- Ag3SiS4 [Pmn2_1, no. 31]: r2SCAN meta-GGA interband ε2 (0.5 eV) 20, interband ε2 (0.75 eV) 6.5, interband ε2 (1 eV) 4.0, interband ε2 (1.25 eV) 3.1, interband ε2 (1.5 eV) 1.9, interband ε2 (2 eV) 0.94